Simulation summary

According to r2SCAN, Sr2RhAl3 (space group P63/mmc) has a colour CIELAB (L*) of 77, a colour CIELAB (a*) of -4, a colour CIELAB (b*) of 0.00 and a colour CIELAB (C*) of 4.

According to PBEsol, CrSi2 (space group Fddd) (+1% biaxial strain in the (001) plane) has a lowest optical phonon at the zone centre (negative if imaginary) of 180.1 cm⁻¹.

According to HSE06 with spin–orbit coupling, hole transport in Mg3CdTe4 (space group P-4m2) has a Seebeck coefficient at 300 K (doping 1e+18 per cm³) of 519 μV/K, a Seebeck coefficient at 300 K (doping 1e+19 per cm³) of 324 μV/K, a Seebeck coefficient at 300 K (doping 1e+20 per cm³) of 146 μV/K and a Seebeck coefficient at 300 K (doping 1e+21 per cm³) of 40 μV/K.

At the r2SCAN level, MgAu2Zn (space group P4/mmm) shows a mean interband ε2 from 800 to 2500 nm of 22.

According to r2SCAN, Cs2LiAg3F12 (space group R-3) has an electron density of states mass of 23 m_e, an effective density of conduction states at 300 K of 2.8e+21 per cm³, a distance to the next conduction band of 0.00 eV, a hole mass of 5.3 m_e, a hole density of states mass of 5.5 m_e and an effective density of valence states at 300 K of 3.2e+20 per cm³.

According to r2SCAN, the (001) face of Mg5Ag3 (space group I4/mcm) has a surface energy of 0.92 J/m2.

At the r²SCAN+U and HSE06 level, Mg2FeO4 (space group Cmmm) shows an electronic permittivity of 4.33, an ionic permittivity of 4.61, a refractive index of 2.08, a birefringence of 0.663, a reflectance below the gap of 0.123 and an electronic polarisability of 8.95 Å³ per formula unit.

According to SCAN, BaMnGa3 (space group Pm-3m) has a density of 6.05 g/cm³ and a states at Fermi level of 0.09 per eV per atom.

According to r2SCAN, Mg2MnNi2 (space group Immm) has a states at the Fermi level of 0.44 per eV per atom.

At the optPBE-vdW level, Sn-site Si (Si_Sn) in stannite CZTSe (1 in 4) shows a substitution energy of 0.13 eV.

According to r²SCAN+U, Rb3Pb2CoF9 (space group P-3m1) has a calculated band gap of 3.93 eV.

According to r2SCAN, Sr2Ag3AlSn4 (space group P-4m2) has a states at Fermi level with spin-orbit coupling of 0.28 per eV per atom.